DFT results

We ran r2SCAN+rVV10 on a film of CaZrO3(100) (Pnma) on GaN(110) (F-43m) and found that its interfacial work of separation is 1.75 J/m², its minimum distance across the interface d_min is 1.92 Å and its interface dipole Δ is -1.11 eV.
We ran WC on Ti2TaSi2C5 (P3m1, #156) and found that its formation energy from the elements is -0.07 eV atom⁻¹.
When In4Ba3O9 (R32, #155) is calculated with r²SCAN, the maximum clamped-ion Pockels coefficient is 0.09 pm/V.
When a film of Ag3PSe4(010) (Pmn21) on Li3As(10-10) (P63/mmc) is calculated with r2SCAN+rVV10, the interfacial work of separation is 0.604 J/m², the minimum distance across the interface d_min is 2.54 Å and the interface dipole Δ is 1.49 eV.
We ran r²SCAN on Zn2BaAs2 (P-3m1, #164) and found that its absolute value of eQV_zz/h at the zinc nucleus is 1.22 MHz, its highest zero-field quadrupole resonance frequency of the Zn nuclei is 0.367 MHz, its EFG tensor eigenvalue V_zz for As is -3.68 ×10²¹ V/m², its As-site field-gradient asymmetry parameter is 0.00, its absolute value of eQV_zz/h at the arsenic nucleus is 27.7 MHz and its highest zero-field quadrupole resonance frequency of the As nuclei is 13.8 MHz.
We ran r2SCAN+rVV10 on Pnma GdAlO3(001) on Immm Rb2PtS2(001) and found that its interfacial work of separation is 0.36 J/m², its minimum distance across the interface d_min is 2.83 Å and its interface dipole Δ is 0.88 eV.
We ran r2SCAN+rVV10 on C10H14Cl4N4Zn (C2/c, #15) and found that its EFG tensor eigenvalue V_zz for Zn is 1.74 ×10²¹ V/m², its Zn-site field-gradient asymmetry parameter is 0.77, its absolute value of eQV_zz/h at the zinc nucleus is 5.13 MHz and its highest zero-field quadrupole resonance frequency of the Zn nuclei is 1.41 MHz.
When the (001) face of SnAg3Te3 (P21/c, #14) is calculated with r2SCAN+rVV10 (remark: perhaps lowered by a distortion), the γ_surf is 0.28 J/m².